First-principles data

crystal & symmetry & theory & remark & result \\
\hline
monoclinic RbGd(SO$_{4}$)$_{2}$·H$_{2}$O & P2$_{1}$/c, no. 14 & DFT (r2SCAN) & - & total magnetic moment 7.00 μB/formula unit \\
cubic scandium nickel arsenide ScNiAs & F-43m, no. 216 & DFT (r2SCAN) & - & magnetic moment per formula unit 0.00 μB \\
BaCu2SiS4 & P3121 & hybrid DFT (HSE06) & - & total spin moment per formula unit 0.00 μB \\
tetragonal strontium cobalt gold nitride Sr$_{2}$CoAuN & P4/mmm, no. 123 & DFT (r2SCAN) & - & total spin moment 0.00 μB/formula unit \\
cubic Fe-Au-Ga compound FeAu$_{2}$Ga & Fm-3m, no. 225 & vdW-DF-C09 & not the ground state & magnetic moment 3.00 μB/formula unit \\
MoGaOBr4 & C2 & r2SCAN+rVV10 & another spin order may be lower & total magnetic moment 1.00 μB per formula unit \\
orthorhombic rubidium manganese bromide Rb$_{2}$MnBr$_{4}$ & Fmmm, no. 69 & DFT-PBEsol & - & net magnetic moment 0.00 μB/formula unit \\
rhombohedral mercury platinum telluride HgPt$_{2}$Te$_{2}$ & R-3m, no. 166 & r2SCAN+rVV10 & - & net magnetic moment 0.00 μB per formula unit \\
AgCd2GaS4 & I-42m & r2SCAN+rVV10 & - & magnetic moment per formula unit 0.00 μB \\
cubic sodium magnesium gallium sulfide NaMg$_{6}$GaS$_{8}$ & Fm-3m, no. 225 & r2SCANh & - & total spin moment 0.00 μB/formula unit \\
monoclinic yttrium bismuth oxide YBiO$_{4}$ & C2/c, no. 15 & HSE06+D3 & - & total spin moment 0.00 μB/formula unit \\
orthorhombic TiAl$_{3}$MgLi$_{5}$F$_{20}$ & Cmm2, no. 35 & DFT (r2SCAN) & - & magnetic moment 0.00 μB per formula unit \\
monoclinic titanium tantalum selenide TiTaSe$_{4}$ & P2/m, no. 10 & r2SCAN+D4 & - & total spin moment 0.00 μB/formula unit \\
K2BrClF2 & Cm & r2SCAN+rVV10 & - & net magnetic moment 0.00 μB per formula unit \\
tetragonal europium cobalt germanide EuCoGe$_{3}$ & I4mm, no. 107 & DFT-PBE & - & net magnetic moment 0.00 μB per formula unit \\
cubic Y-Mn-Co compound YMnCo$_{4}$ & F-43m, no. 216 & OFR2 & - & net magnetic moment 9.49 μB/formula unit \\
Fe5Co2Pt & R3m & HISS & another spin order may be lower & net moment 19.34 μB/formula unit \\
rhombohedral bismuth ruthenium aluminum oxide Bi$_{2}$RuAlO$_{6}$ & R-3, no. 148 & DFT-PBEsol & another spin order may be lower & net magnetic moment 1.00 μB per formula unit \\
orthorhombic Co-Ni compound Co$_{2}$Ni & Pnma, no. 62 & DFT (r2SCAN) & - & total magnetic moment per formula unit 4.37 μB \\
Co2BiCu2In & P3m1 & hybrid DFT (HSE06) & another spin order may be lower & magnetic moment 3.15 μB/formula unit \\
BaCuTh2S5 & I4/mcm & DFT (r2SCAN) & - & magnetic moment per formula unit 0.00 μB \\
L10 PdMn & P4/mmm, no. 123 & DFT (r2SCAN) & - & magnetic moment per formula unit 0.00 μB \\
cubic Hf-Fe-Ir compound Hf$_{2}$FeIr & Fm-3m, no. 225 & DFT (r2SCAN) & - & net magnetic moment 1.02 μB per formula unit \\
orthorhombic barium copper oxide Ba$_{2}$Cu$_{3}$O$_{5}$ & Cmmm, no. 65 & r2SCAN+U & - & total magnetic moment per formula unit 0.00 μB \\
tetragonal K-Pd-Pt compound K$_{2}$PdPt & P-4m2, no. 115 & optB86b-vdW & - & magnetic moment per formula unit 0.00 μB \\
triclinic Ba$_{2}$As$_{2}$O$_{7}$ (barium pyroarsenate) & P-1, no. 2 & DFT (r2SCAN) & - & net magnetic moment 0.00 μB/formula unit \\
dicesium cerium hexachloride & I4/m & DFT-PBE & - & total spin moment 0.00 μB per formula unit \\
orthorhombic MnTe$_{2}$ (manganese ditelluride) & Cmce, no. 64 & TPSS & another spin order may be lower & total moment μ$_{tot}$ 3.15 μB per formula unit \\
monoclinic gadolinium bismuth oxide GdBi$_{3}$O$_{6}$ & P2/c, no. 13 & r2SCAN+rVV10 & - & total spin moment 0.00 μB/formula unit \\
AlScAg$_2$Se$_4$ & I$\bar{4}$ & r2SCAN+rVV10 & - & magnetic moment 0.00 μB/formula unit \\
coesite (SiO2) & C2/c & DFT (r2SCAN) & - & magnetic moment per formula unit 0.00 μB \\
Ag2Mn3V3O12 & C2/c & r2SCAN+U & - & total magnetic moment per formula unit 14.0 μB \\